Computed values

Within rev-vdW-DF2, a 2D sheet of SrPbPI (R3m, rhombohedral) (thickness 1 layer) is found to have a cleavage energy E_cl of 0.4 J/m^2.

Within PET-OMat-S+D3(BJ) (machine-learned potential), a 2D sheet of BiSbS₃ (R3m, rhombohedral) (thickness 1 layer) is found to have a cleavage energy E_cl of 0.3 J/m^2.

A sheet of 3R-MoSe2 (R3m) (3 layers) was studied in PET-MAD-S 1.6+D3(BJ) (machine-learned potential), where its cleavage energy E_cl equals 0.5 J/m^2.

Within optB88-vdW, a 2D sheet of SnSb₂Te₄ (R3̄m, rhombohedral) (number of layers: 2) is found to have a cleavage energy E_cl of 0.4 J/m^2.

Within PBE+D3(BJ), a sheet of Sb4S3Te3 (Cm) (3 layers) is found to have a cleavage energy E_cl of 0.5 J/m^2.

A 2D sheet of NiSePS₂ (C2, monoclinic) (number of layers: 2) was studied in PBE+D3(BJ), where its cleavage energy E_cl equals 0.4 J/m^2.

A 2D sheet of In₂GaSe₃ (Cm, monoclinic) (number of layers: 2) was studied in PBE+D3(BJ), where its cleavage energy E_cl equals 0.3 J/m^2.

A 2D sheet of CdI2-type tin(IV) selenide (thickness 1 layer) was studied in PBE+D3(BJ), where its cleavage energy E_cl equals 0.4 J/m^2.

Within PBE+D3(BJ), a 2D sheet of ZrSeTe (P3m1, trigonal) (number of layers: 3) is found to have a cleavage energy E_cl of 0.5 J/m^2.

A sheet of Bi4Sb2STe8 (C2/m) (1 layer) was studied in rVV10, where its cleavage energy E_cl equals 0.4 J/m^2.

A 2D sheet of Bi₂Te₃ (bismuth(III) telluride) (R3̄m, rhombohedral) (thickness 1 layer) was studied in r²SCAN+D4, where its cleavage energy E_cl equals 0.2 J/m^2.

A 2D sheet of ordered W₀.₅Mo₀.₅Te₂ (Pmn2₁, orthorhombic) (thickness 1 layer) was studied in PBE+D3(BJ), where its cleavage energy E_cl equals 0.6 J/m^2.

Within rVV10, a sheet of Pb5SnO6 (Pm) (1 layer) is found to have a cleavage energy E_cl of 0.5 J/m^2.

A 2D sheet of PtNiO₄ (C2/m, monoclinic) (number of layers: 2) was studied in PBE+D3(BJ), where its cleavage energy E_cl equals 0.4 J/m^2.

Within PBE+D3(BJ), a 2D sheet of PbSnO₂ (P4/nmm, tetragonal) (number of layers: 4) is found to have a cleavage energy E_cl of 0.6 J/m^2.

Within DFT (LDA), a 2D sheet of tetradymite-type Sb₂SeTe₂ (number of layers: 2) is found to have a cleavage energy E_cl of 0.3 J/m^2.